Calculated properties

Crystal  Space group  System  Method  Median mean free path of heat carriers [nm]  Median heat-carrier speed [km s⁻¹]  Median phonon lifetime (heat-carrying modes) [ps]
ZnCu$_2$SiSe$_2$S$_2$  Fmm2  300 K  r²SCAN  140  2.5  46